First-principles data

At the spin-polarised G₀W₀@r2SCAN (with PBEsol+U's spin-orbit coupling added) level, CdNi2O3 (P-3m1) (start: r²SCAN) shows a QP gap Eg (G0W0/r2SCAN, with spin-orbit interaction) of 1.39 eV, an energy separation between spin-up and spin-down conduction band minima from single-shot GW on r2SCAN with SOC of 0.00 eV and an onset of unoccupied d states measured from the conduction band bottom (G0W0+SOC, r2SCAN starting point) of 2.04 eV.